Simulation summary

Formula & Space group & Functional & Result \\
\hline
Fe3Ni2 & Immm & r2SCAN meta-GGA & ε_1 at 633 nm -3.4; ε″(633 nm) 22 \\
Br8Co2Tl3 & P-1 & HSE06 hybrid DFT & magnitude of the largest Co magnetic moment within atomic spheres 2.54 μB \\